When ordered HgTe0.75S0.25 (space group P-4m2) is calculated with r2SCAN with spin–orbit coupling (remark: The undoped crystal's own electrons and holes change the coefficient by 10 μV/K or more up to 10¹⁹ per cm³ at 300 K, up to 10²⁰ at 600 K and up to 10²⁰ at 900 K, and the second set's often at heavier doping and lower temperature too. Those values, of which some even have their sign reversed, hang on the gap, and on giving electrons and holes the same relaxation time. r2SCAN usually makes a gap too narrow), the relaxation-time-normalized electrical conductivity of the undoped crystal at 300 K is 0.59 ×10¹⁸ per Ω m s, the relaxation-time-normalized electrical conductivity of the undoped crystal at 600 K is 1.8 ×10¹⁸ per Ω m s and the relaxation-time-normalized electrical conductivity of the undoped crystal at 900 K is 3.4 ×10¹⁸ per Ω m s.
When Y3NbN4 (space group Cmmm) is calculated with DFT (r2SCAN), the daylight transmittance of a 10 nm film is 74 %, the hyperbolic window width is 0.11 eV and the absorptive part ε2 of the interband dielectric function averaged from 800 to 2500 nm is 6.3.
When YWB4 (space group Pbam) is calculated with DFT (r2SCAN), the slope of Eg versus pressure is -5.8 meV/GPa, the computed dE_g/d ln V is 1.33 eV, the computed direct-gap volume deformation potential aV is 0.69 eV and the hydrostatic bulk modulus is 228 GPa.
We ran the study of adsorption in HSE06+D4 (starting from r2SCAN's structures) on YCu2Ge2 (103) (space group I4/mmm) and found that its ΔE_ads of H (HSE06-D4) is -0.34 eV.
We ran DFT (LDA) on Li2Hg2PSb (space group R3m) (-1.5% uniaxial strain along [1-100]) and found that its density of states within about 0.2 eV of the Fermi energy is 0.108 states/eV per atom, its energy relative to the unstrained structure is 0.886 meV atom⁻¹ and its uniaxial normal stress (compression negative) is -0.895 GPa.
We ran DFT (r2SCAN) on the (110) surface of PdAu4In2 (space group Cmmm) (ending in Au over AuIn) and found that its vacuum work function is 4.6 eV.
When CuAu5 (space group P-62m) is calculated with DFT (r2SCAN), the color coordinate L* is 83, the a* value is 0.00, the b* value is 8 and the chroma C* is 8.
We ran PET-OMAD-S (machine-learned potential) on InB2As3 (space group Imm2) and found that its cell volume per atom is 17 Å3/atom.
When a substitutional K impurity at the Ba site in BaW2TeO9 (space group P2_1) is calculated with r2SCAN with HSE06 band edges, the trap level Et − Ev (0/-) is 0.97 eV and the trap depth Ec − Et (0/-) is 3.64 eV.
We ran r2SCAN+U on Ce2(SeO3)3 (space group Pnma) and found that its energy above hull (E_hull) is 0.0 meV atom⁻¹ and its density is 5.20 g/cm3.
When SbAs3Te6 (space group P21/m) is calculated with DFT (r2SCAN), the bandgap (r2SCAN, SOC not included) is 0.44 eV.
When Pb5Sn2Se7 (space group Immm) (Immm order with 29% unlike pairs) is calculated with PET-OMAD-S (machine-learned potential), the relative energy vs. the Immm ordering with 43% heteroatomic pairs is 0.554 meV atom⁻¹.
We ran DFT (r2SCAN) on Ti2NbSn (110) (space group Cmcm) (10.4 Å thick film) and found that its mean distance to the closest neighbouring atom is 2.743 Å, its extent of the slab's atomic coordinates along the surface normal is 8.969 Å and its shortest interatomic distance is 2.666 Å.
We ran r2SCAN+rVV10 on R-3m Cs2O(0001) on P-3m1 Ge2Sb2Te5(0001) and found that its ideal work of separation is 0.44 J m-2, its minimum atom–atom distance between film and substrate is 4.07 Å and its interface dipole potential step ΔV is -2.52 eV.
We ran SCAN0 on carborundum (space group Imm2) ((001) plane strained biaxially by +1.5%) and found that its computed bandgap energy is 1.9 eV. In the lab, unstrained SiC (4H, P63mc) shows a band gap of 3.23 eV (300 K).
We ran r2SCAN with HSE06 band edges on a Ga antisite on the Al site in GaAlO3 (space group Pna2_1) (lattice site 4a (0.19 0.16 0.41), growth environment most favourable for its incorporation) and found that its E_f(q = 0, EF = E_VBM) is 0.05 eV.